Simulation summary

| Compound | Space group | Functional | Average local spin moment of cobalt inside atom-centered spheres [Bohr magnetons] | Average local spin moment of iron inside atom-centered spheres [Bohr magnetons] |
|---|---|---|---|---|
| FeCoNi₄S₈ | F4̄3m | r²SCAN | 1.97 | 3.04 |